Calculated properties

We ran r2SCAN+rVV10 on Sn₃Ga [#122] and found that its net moment per formula unit is 0.00 μB.
We ran DFT-r2SCAN on IrGd₆O₁₂ [#148] and found that its net moment per formula unit is 0.00 μB.
We ran DFT (LDA) on Hf₂BSe MAX phase and found that its net moment per formula unit is 0.00 μB.
We ran DFT-PBE on Th₄CN₃ [#221] and found that its net moment per formula unit is 0.00 μB.
We ran DFT-r2SCAN on Ca2GaNbO6 [R3] and found that its net moment per formula unit is 0.00 μB.
When EuLa₂O₂ [#139] is calculated with DFT-r2SCAN, the net moment per formula unit is 0.00 μB.
When Pd₇YAs₂ [#139] is calculated with DFT-r2SCAN, the net moment per formula unit is 0.00 μB.
We ran r2SCAN+rVV10 on AuBiCl₆ [#2] and found that its net moment per formula unit is 0.00 μB.